LaZn4Si3 (P4/mmm)
functional: optB88-vdW
unit cell volume: 146.4 Å³
number of atoms in the cell: 8
volume per atom: 18.30 Å³

hexagonal diamond Si (P63/mmc)
functional: r2SCAN
unit cell volume (4 atoms): 80.45 Å³

Pb2CGe (P-4m2)
functional: LDA
unit cell volume (Z = 1): 97.90 Å³

TaMoSe4 (P-6m2)
functional: PBE+D3(BJ)
unit cell volume: 123.2 Å³
number of atoms in the cell: 6

MgCd3S3Se (R3m)
functional: PET-OMat-S (machine-learned potential)
unit cell volume (hexagonal axes): 630.1 Å³
number of formula units Z: 3
volume per atom: 26.25 Å³

Hf3Re2Si3C (P6_3/mcm)
functional: r2SCAN
unit cell volume: 261.4 Å³
number of atoms in the cell: 18

CaYAuTe3 (Cmcm)
functional: r2SCAN
unit cell volume: 707.1 Å³
number of atoms in the cell: 24

Cs2TcBrCl5 (I4mm)
functional: r2SCAN+rVV10
unit cell volume: 538.6 Å³
number of formula units Z: 2
volume per atom: 29.92 Å³

Mg2SeS (P-4m2)
functional: r2SCAN
unit cell volume: 97.27 Å³
number of atoms in the cell: 4
volume per atom: 24.32 Å³

magnesium orthotitanate (P-3)
functional: r2SCAN
unit cell volume (28 atoms): 324.5 Å³

NdNiO2 (P4/mmm)
functional: optPBE-vdW
unit cell volume (4 atoms): 50.70 Å³

Nb2BSb (P6_3/mmc)
functional: r2SCAN
unit cell volume (8 atoms): 132.0 Å³